r2SCAN+rVV10 run on NaOH [I41md] finished: conventional cell volume = 111.2 Å³, number of formula units Z = 4